DFT results

## FeNiPtV [I-4m2]
r²SCAN results
states at the Fermi level per eV per atom of its element (V 3d): 0.98
states at the Fermi level per eV per atom of its element (Fe 3d): 0.69
states at the Fermi level per eV per atom of its element (Ni 3d): 0.66
states at the Fermi level per eV per atom of its element (Pt 5d): 0.34